First-principles data

- monoclinic NaBi3S5 (No. 12): r2SCAN+rVV10 cell volume V (Z = 4) 937.8 Å³
- tetragonal Al2PBr (No. 123): PBE unit cell volume (4 atoms) 75.78 Å³
- CaMg14ZnO16 (Pmmm): r²SCAN volume of the unit cell 308.8 Å³, number of formula units Z 1
- monoclinic Si4GeSn3 (No. 3): PBE cell volume V 209.8 Å³, number of formula units Z 1, volume per atom 26.22 Å³
- orthorhombic Ta2NiSi3 (No. 69): PBEsol unit cell volume 673.5 Å³, number of atoms in the cell 48
- hexagonal lanthanum oxysulphide: PET-OMat-S (machine-learned potential) unit-cell volume (5 atoms) 99.47 Å³, volume per atom 19.89 Å³
- tetragonal BaMgTe2 (No. 123): LDA volume of the unit cell (4 atoms) 138.0 Å³, volume per atom 34.50 Å³
- chalcopyrite copper gallium ditelluride (No. 122): r²SCAN cell volume (Z = 4) 437.3 Å³
- tetragonal Ga2S2Te (No. 139): PET-OMat-S (machine-learned potential) conventional cell volume (Z = 2) 204.5 Å³
- tetragonal BiO(N3) (No. 129): r2SCANh cell volume (10 atoms) 159.4 Å³
- orthorhombic W2MoN3 (No. 71): PBE unit cell volume (12 atoms) 123.3 Å³
- In3AlSb4 (Amm2): PET-MAD-S 1.6 (machine-learned potential) cell volume V 536.7 Å³, number of formula units Z 2